Simulation summary

ordered CuGa₀.₅Al₀.₅Se₂ (C2) / r2SCAN / energy relative to the ordered I-42m structure -12.23 meV atom⁻¹